{"compound": "TiNbO4", "space_group": "I-4m2", "method": "GGA-PBE", "conventional cell volume [Å³]": 150.9, "number of atoms in the cell": 12}